Simulation summary

Within HSE, CdAsP in Pna21 is found to have a calculated direct band gap of 2.20 eV.

SnS2 in R-3m was studied in HSE, where its calculated direct band gap equals 2.50 eV, its calculated E_gap with SO coupling equals 2.26 eV and its calculated smallest same-k valence-to-conduction gap with SOC equals 2.51 eV. In experiments on SnS2 (2H, P-3m1), the band gap is 2.2 eV (indirect). In experiments on SnS2 (CdI2 type (C6), P-3m1), the smallest direct gap is 2.88 eV (direct transition, optical absorption).

CaEuReH6 in F-43m was studied in HSE, where its calculated direct band gap equals 0.82 eV.

C6N3S2F8 in P-1 was studied in HSE, where its calculated direct band gap equals 1.31 eV and its calculated E_gap with SO coupling equals 1.31 eV.

NaTl3(SeO3)2 in P-3m1 was studied in HSE, where its calculated direct band gap equals 4.26 eV, its calculated E_gap with SO coupling equals 3.82 eV and its calculated smallest same-k valence-to-conduction gap with SOC equals 4.07 eV.

Ba3Er4O9 in R32 was studied in HSE (remark: 4f levels left out), where its calculated direct band gap equals 4.76 eV.

Within HSE, pyrochlore Mn2In2O7 is found to have a calculated direct band gap of 3.16 eV and a calculated E_gap with SO coupling of 2.66 eV.

Within HSE06+D3, NaHgCdGaPo4 in I-4 is found to have a calculated direct band gap of 0.27 eV, a mass per unit volume of 7.23 g cm⁻³ and an E_compound − E_competing phases of 82 meV atom⁻¹.

Within HSE, Sc2CBr2 in P-3m1 is found to have a calculated direct band gap of 2.01 eV and a calculated E_gap with SO coupling of 1.42 eV.

FrMnAs in P4/nmm was studied in HSE, where its calculated direct band gap equals 1.23 eV and its calculated E_gap with SO coupling equals 1.19 eV.

Sb3AsS6 in Cmc21 was studied in HSE, where its calculated direct band gap equals 2.13 eV, its calculated E_gap with SO coupling equals 2.07 eV and its calculated smallest same-k valence-to-conduction gap with SOC equals 2.11 eV.

Within HSE, KCaCrBr6 in P-31c is found to have a calculated direct band gap of 3.33 eV.